First-principles data

1. V6Mo5Sn (Immm): r2SCAN bare conduction-electron plasma energy Ep 3.47 eV, lowest bare plasma energy over all polarisations 3.34 eV, lowest plasmon excitation energy 22.31 eV, localized surface plasmon resonance quality factor −ε1/ε2 at 633 nm 0.06, fraction of incident sunlight absorbed by an opaque specimen 36 %, fraction of daylight transmitted by a 10-nm-thick film 15 %